SrCaVMoO₆ (P2₁, no. 4), wavelength: 633, thickness: 10 | DFT (r2SCAN) | reflectance difference between polarizations at 633 nm: 35 points | ⟨σ_abs⟩/V over the 400–700 nm band for a small sphere in H₂O: 10.0 μm² per μm³ | ⟨σ_abs⟩/V over the 700–1350 nm band for a small sphere in H₂O: 28.4 μm² per μm³ | average interband ε2 from 800 to 2500 nm: 10.8